Computed values

Formula	Symmetry	System	Theory	Adsorption energy of H by HSE06+D4 [eV]	Adsorption energy of N by HSE06+D4 [eV]	Adsorption energy of H less that of N by HSE06+D4 [eV]
Zr12BC6N5	P-3m1	(01-11) surface	the study of adsorption in HSE06+D4 (starting from r2SCAN's structures)	-0.73	-0.99	0.26